Simulation summary

With HSE06, we obtain for NaAcPb2Se3S (Imm2) an average distance d_avg from Se to the 6 nearest atoms of 3.076 Å.